Calculated properties

Ta$_{2}$PtNiCu$_{2}$Al$_{2}$ [P$\bar{4}$m2] by r²SCAN -> volume per atom 14.2 Å³/atom
Li$_{2}$BaI$_{4}$ [I$\bar{4}$2d] by r2SCAN+rVV10 -> avg. Bader vol. (Li) 4.3 Å³, avg. Bader vol. (Ba) 28.6 Å³, avg. Bader vol. (I) 55.4 Å³
Sc3Rh4 [R-3] by r²SCAN -> electric field gradient V$_{zz}$ at Sc -0.89 ×10²¹ V/m², asymmetry parameter of the electric field gradient at Sc 0.10, magnitude of e²qQ/h at the Sc site 4.73 MHz, max. NQR freq. (Sc) 1.01 MHz
(ClO2)BF4 [Cc] by HSE -> calculated minimum vertical gap between the valence and conduction bands 4.06 eV, calculated band gap with SOC 4.06 eV
Ge$_{2}$Se$_{3}$ [R$\bar{3}$m], temp. 300 K by r2SCAN+rVV10 -> frequency at 50% cumulative lattice thermal conductivity 53 1/cm, frequency at 90% cumulative lattice thermal conductivity 116 1/cm
CaZnO$_{2}$ [Pnma], holes by r2SCAN + SOC -> thermoelectric power (TEP) at 600 K with doping of 1e+18 per cubic centimetre 772 μV/K, thermoelectric power (TEP) at 600 K with doping of 1e+19 per cubic centimetre 574 μV/K, thermoelectric power (TEP) at 600 K with doping of 1e+20 per cubic centimetre 376 μV/K, thermoelectric power (TEP) at 600 K with doping of 1e+21 per cubic centimetre 182 μV/K
BaSb$_{2}$Se$_{4}$ [P2$_{1}$/c], F on the Se site, 4e site (0.23, 0.16, 0.57) by r2SCAN+rVV10 with HSE06 band edges -> emission bandwidth at room temperature for electron capture by a center of charge 0 0.41 eV
Ta$_{2}$NbB$_{4}$ [Immm], in the unit cell of Ta$_{2}$VB$_{4}$ by GGA-PBEsol -> electron-phonon mass enhancement parameter λ 0.295, electron mean free path λ (300 K) 15.19 nm